Calculated properties

We ran r2SCAN+rVV10 shifted to the HSE06 gap on SrSn2Se3 (Immm) and found that its refractive index at long wavelengths is 3.84, its electronic permittivity is 14.8, its refractive index at 589 nm is 4.32, its birefringence at long wavelengths is 0.911, its birefringence at 589 nm is 0.986 and its onset of direct absorption at 1 per μm is 1.12 eV.